Simulation summary

At the HSE06 level, CuNbTiHf (space group P4mm) (same cell size and shape as HfTiNbAu) shows a computed bandgap energy of 0.0 eV.
According to HSE06, Ca2ZnO3 (space group Immm) has a computed minimum direct band gap of 4.70 eV and a computed band gap with SOC of 4.45 eV.
According to r2SCAN+SOC, Ba3Te2O9 (space group P63/mmc) has a r2SCAN-calculated gap including spin-orbit effects of 3.41 eV.
At the r2SCAN+rVV10 level, cubic GaN(100) deposited on pyrite-type RuTe2(100) shows an ideal work of separation (W_sep) of 2.44 J/m², a shortest nearest-neighbour distance across the interface of 2.12 Å and an interfacial dipole shift of 2.12 eV.
At the r²SCAN level, Y3VO6 (space group Cmc21) shows a shear modulus of elasticity of 63 GPa and a Young's modulus of 165 GPa.
At the r²SCAN level, Ti2FeIr2CuIn2 (space group P-4m2) shows a C11 of 264 GPa, a C12 of 103 GPa, a C13 of 159 GPa, a C33 of 207 GPa, a C44 of 80.3 GPa and a C66 of 28.4 GPa.
According to r²SCAN, CsNiC2N2Cl (space group I4/mmm) has an average Bader charge of Cs of 0.90 e, an average Bader charge of Ni of 1.07 e, an average Bader charge of C of 0.85 e, an average Bader charge of N of -1.46 e and an average Bader charge of Cl of -0.73 e.
At the r²SCAN level, Ni7Fe2 (space group P-31m) shows a volume dependence of the magnetic moment, ∂ln m/∂ln V of 0.56 and a modulus of hydrostatic compression of 206 GPa.
According to r²SCAN, NiCuZn2 (space group P4/mmm) has an ω_p of 7.4 eV, a v_F,rms of 0.79 ×10⁶ m/s, a N(E_F) for both spins of 0.40 per eV per atom, an electron–phonon mass-enhancement parameter λ of 0.21, a transport electron-phonon coupling constant of 0.26 and a phonon energy at 50% of the integrated transport EPC strength λ_tr of 16 meV.
At the HSE06+SOC level, conduction-band electrons in Au2BaSiSe3S (space group P1) shows a max. power factor/τ (T = 300 K) of 2.8 ×10¹⁰ W/(m K² s), a max. power factor/τ (T = 600 K) of 9.9 ×10¹⁰ W/(m K² s) and a max. power factor/τ (T = 900 K) of 20 ×10¹⁰ W/(m K² s).
According to r2SCAN+rVV10 and r2SCAN, BaAl2S4 (barium aluminum sulfide) (space group Cccm) has a most intense Raman peak of 359 1/cm, an area fraction of the most intense Raman line in per cent of 31, a Raman scattering efficiency of the most intense mode of 230 ×10⁻⁹ per cm per sr, a Raman efficiency summed over all modes of 750 ×10⁻⁹ per cm per sr and an isotropic average of the electronic dielectric tensor of 4.12.
According to HSE06, YHoNa2Se4 (space group P2/m) (remark: 4f levels left out) has a computed minimum direct band gap of 2.65 eV.
According to HSE06, the ZnCuHf (11-20) surface (space group P-6m2) (6.4 Å thick) has a computed bandgap energy of 0.0 eV.
At the r2SCAN+D3(BJ) level, ScRbC2O6 (space group R-3) shows a lowest ω_opt(Γ) (< 0 if imaginary) of 86.08 1/cm, an average electronic part of the relative permittivity of 2.802, a static refractive index n(0) averaged over directions of 1.674 and a refractive index difference n_e − n_o of -0.250.
According to r2SCAN with HSE06 band edges, Eu on Pb's site in Pb2B2O5 (space group P1) (site 1a at 0.66 0.47 0.66) has an unpaired-spin count for q = +1 of 6, an unpaired-spin count for q = 0 of 7 and an unpaired-spin count for q = -1 of 8.
At the r²SCAN level, Ag2CaGe2 (space group I4/mmm) shows a ∂P_a/∂T at constant strain at room temperature of 4.0 MPa/K, a b-axis thermal pressure coefficient at room temperature of 4.0 MPa/K and a thermal pressure coefficient along the c axis at room temperature of 3.9 MPa/K.